Simulation summary

calcium indium tin oxide CaIn2SnO6 (No. 146) by DFT (r2SCAN) -> rms displacement at 298 K (Ca, c) 0.081 Å, rms displacement at 298 K (Ca, perpendicular to c) 0.074 Å, rms displacement at 298 K (In, c) 0.070 Å, rms displacement at 298 K (In, perpendicular to c) 0.064 Å, rms displacement at 298 K (Sn, c) 0.063 Å, rms displacement at 298 K (Sn, perpendicular to c) 0.059 Å
Mg3CdO4 (Pmmm) by DFT (r2SCAN) -> rms displacement at 298 K (Mg, a) 0.070 Å, rms displacement at 298 K (Mg, b) 0.075 Å, rms displacement at 298 K (Mg, c) 0.071 Å, rms displacement at 298 K (Cd, a) 0.068 Å, rms displacement at 298 K (Cd, b) 0.058 Å, rms displacement at 298 K (Cd, c) 0.064 Å
RuAl2 (Fddd) by DFT (r2SCAN) -> rms displacement at 298 K (Ru, a) 0.057 Å, rms displacement at 298 K (Ru, b) 0.053 Å, rms displacement at 298 K (Ru, c) 0.051 Å, rms displacement at 298 K (Al, a) 0.069 Å, rms displacement at 298 K (Al, b) 0.073 Å, rms displacement at 298 K (Al, c) 0.066 Å
CaLaBiFeO6 (No. 7) by r2SCAN+U -> rms displacement at 298 K (O, a) 0.093 Å, rms displacement at 298 K (O, b) 0.094 Å, rms displacement at 298 K (O, c) 0.097 Å
potassium zinc arsenide K4ZnAs2 (No. 166) by r2SCAN+rVV10 -> rms displacement at 298 K (K, c) 0.204 Å, rms displacement at 298 K (K, perpendicular to c) 0.167 Å, rms displacement at 298 K (Zn, c) 0.139 Å, rms displacement at 298 K (Zn, perpendicular to c) 0.145 Å, rms displacement at 298 K (As, c) 0.138 Å, rms displacement at 298 K (As, perpendicular to c) 0.159 Å